1. trigonal AlGe2Rh2 (P-3m1): r²SCAN calculated energy band gap 0.0 eV
2. AgHf6Sb2, (10-10)-oriented slab, about 13 Å thick (on the ordered crystal's own axes), with Ti for the outermost Hf: HSEsol calculated energy band gap 0.0 eV
3. orthorhombic ordered In0.6Ga0.4As0.6Sb0.4 (Imm2), (100) slab, 6.5 Å film: HSE06 calculated energy band gap 0.5 eV
4. trigonal B4In2N5P (P3m1): rev-vdW-DF2 calculated energy band gap 0.0 eV
5. hexagonal LiAsF6·3H2O (P63mc): HSE06 calculated energy band gap 6.3 eV
6. RhAs3 (Im-3): r²SCAN calculated energy band gap 0.0 eV
7. tetragonal As2LaNiTi (I-4m2), on the lattice of SrTiNiAs2: LDA calculated energy band gap 0.0 eV
8. monoclinic CuSiW (P2/c): r²SCAN calculated energy band gap 0.0 eV
9. monoclinic CdP2Rb2Se6 (P21/c): HSE06 calculated energy band gap 2.8 eV [experimental value: band gap 2.58 eV (monoclinic)]
10. rhombohedral Cu3RbSe2 (R-3m): r2SCAN+rVV10 calculated energy band gap 0.2 eV
11. cubic Pb2Cm2O7 (Fd-3m): r²SCAN calculated energy band gap 0.5 eV
12. tetragonal AgAuIn2 (I4mm): HISS calculated energy band gap 0.0 eV
13. triclinic C8H6BrN3O2 (P-1): r2SCAN+D4 calculated energy band gap 3.0 eV
14. chalcostibite CuSbS2 (Pnma), -2.4% uniaxial strain along [010], other dimensions held: HSE06 calculated energy band gap 1.7 eV [experimental value: CuSbS2 (Pnma): band gap 1.5 eV (direct, p-type)]
15. triclinic C9H12Cl2NO4P (P-1): r2SCAN+rVV10 calculated energy band gap 2.7 eV
16. tetragonal Pt5SbSc (P4/mmm), +3.6% uniaxial strain along [100]: OFR2 calculated energy band gap 0.0 eV